Computed values

Formula  Symmetry  Case  Functional  Remark  Net magnetic moment [μB/atom]
ScMnC  No. 12  -  DFT (r2SCAN)  -  0.00
Ba3ZrNb2O9  No. 164  -  DFT (r2SCAN)  -  0.03
CsV(C2O4)2·6H2O  No. 12  -  r²SCAN+U+rVV10  -  0.06
V2WMn  No. 216  -  DFT (r2SCAN)  -  0.17
InGeTe3  No. 162  -  r²SCAN+rVV10  -  0.00
NbNi15Sb4  No. 123  -  DFT (r2SCAN)  the magnetic order is undecided  0.11
CaPbTi2O6  Amm2  -  DFT (r2SCAN)  -  0.00
Nb3V3Sb2  No. 25  -  DFT (r2SCAN)  -  0.00
NiSnO3  No. 148  uniaxially strained by -2.25% along [11-20]  hybrid DFT (HSE06)  -  0.40
ZrSnTe4  No. 10  -  DFT (r2SCAN)  -  0.00
CoNi3  No. 44  (100) face, 3.7 Å thick film  DFT (PBEsol)  -  1.04
Ag5HgIn2  No. 38  -  r²SCAN+rVV10  -  0.00